{"compound": "BiBr2F", "space_group": "Cmcm", "method": "optB86b-vdW", "net moment [μB/formula unit]": 0.00}
{"compound": "MnZn3Pt12", "space_group": "#229", "method": "GGA-PBEsol", "remark": "another spin order may be lower", "magnetic moment [μB/formula unit]": 3.77}
{"compound": "TiOsFeAl", "space_group": "#216", "method": "GGA-PBEsol", "remark": "another spin order may be lower", "net moment [μB/formula unit]": 0.82}
{"compound": "ZnAlPS", "space_group": "#160", "method": "r2SCANh", "total magnetization per formula unit [Bohr magnetons]": 0.00}
{"compound": "Mn2GeCl6", "space_group": "#12", "method": "r2SCAN+rVV10", "remark": "other calculations of this phase find no net moment", "total spin moment per formula unit [μB]": 10.00}
{"compound": "PdB2S4", "space_group": "P42/mnm", "method": "r2SCAN+rVV10", "total spin moment per formula unit [μB]": 0.00}
{"compound": "β-YF3", "method": "r2SCAN0", "net magnetic moment [μB/formula unit]": 0.00}
{"compound": "CdZn4Te4S", "space_group": "#44", "method": "r2SCAN+rVV10", "M_tot [μB per formula unit]": 0.00}